## Ba2WO3F4 [Cc], F on O's site, site 4a at 0.06 0.41 0.18
r2SCAN with HSE06 band edges results
full width at half maximum of the emission band at room temperature for hole capture at charge 0: 0.75 eV

## Ca2Rh4InGe3 [P-4m2]
r²SCAN results
width of the energy range where the principal components of Re ε differ in sign: 0.00 eV
mean imaginary dielectric constant ε₂ due to interband transitions at wavelengths of 800 to 2500 nm: 41

## Y2NP [P4/nmm], at 2 GPa
vdW-DF results
mean atomic volume: 20 A^3/atom

## HfGaSi [Cmcm]
r²SCAN results
resistivity–mean free path product along the worst axis: 18.9 ×10⁻¹⁶ Ω m²

## Ag2InGa2 [C2/m]
r²SCAN results
ε2^inter(0.5 eV): 56
ε2^inter(0.75 eV): 45
ε2^inter(1 eV): 41
ε2^inter(1.25 eV): 38
ε2^inter(1.5 eV): 31
ε2^inter(2 eV): 25

## Ba6HgTe3I2 [C2/m]
r2SCAN+rVV10 results
computed band gap with SOC: 0.00 eV

## Y3Au3Sb4 [I-43d], calculated at 600 K
r²SCAN results
κ_lat: 0.73 W m⁻¹ K⁻¹
phonon thermal conductivity of the isotopically pure crystal: 0.73 W m⁻¹ K⁻¹
lattice thermal conductivity at a grain size of 100 nm: 0.58 W m⁻¹ K⁻¹
phonon thermal diffusivity Dph: 0.43 mm²/s
CV: 1.69 MJ/(m³ K)
heat-capacity-weighted anharmonic phonon linewidth as a percentage of frequency: 3.8

## MgGa2Te4 [P-3m1]
r2SCAN+rVV10 results
energy barrier for interlayer sliding: 1.84 meV/Å²
barrier height for layer gliding (at the higher-barrier gap where there are two): 1.84 meV/Å²

## InIrSe3 [R-3], n-type carriers
HSE06 with spin–orbit coupling results
900 K Seebeck coefficient when doped to 1e+18 carriers per cubic centimeter: -322 μV K⁻¹
900 K Seebeck coefficient when doped to 1e+19 carriers per cubic centimeter: -256 μV K⁻¹
900 K Seebeck coefficient when doped to 1e+20 carriers per cubic centimeter: -151 μV K⁻¹

## cubic perovskite CsHgF3 [Pm-3m], ε_biax = -3.6% in the (111) plane
GW (G₀W₀@PBE) results
computed minimum vertical band gap: 4.796 eV

## BaMgAg [P-62m]
r²SCAN results
remark: metallic, and in good metals electrons carry most of the heat
bulk/shear modulus ratio: 3.55
longitudinal acoustic velocity: 2.80 km/s
speed of sound (transverse waves): 1.27 km/s
mean sound speed: 1.43 km/s
Debye temperature: 135 K
minimum phonon thermal conductivity: 0.30 W m⁻¹ K⁻¹

## LiAuI2 [R-3m]
r2SCAN+rVV10 shifted to the HSE06 gap results
refractive index n (λ → ∞): 2.09
high-frequency relative permittivity: 4.36
n(589 nm): 2.17
Δn (long-wavelength limit): 0.449
birefringence Δn at 589 nm: 0.513
Abbe no.: 19